Calculated properties

When LaYSb2B2N2 [P4mm] is calculated with DFT-r2SCAN, the conventional cell volume is 153.0 Å³ and the number of atoms in the cell is 8. We ran r²SCAN+rVV10 on Hf₃Zn₃O [Fd3̄m] and found that its conventional cell volume (Z = 16) is 1690 Å³ and its volume per atom is 15.09 Å³. We ran DFT-PBE on L21 GdPd₂In and found that its conventional cell volume (16 atoms) is 321.6 Å³. When Ba3BiAsS8 [P3m1] is calculated with DFT-PBEsol, the conventional cell volume is 353.0 Å³ and the number of atoms in the cell is 13.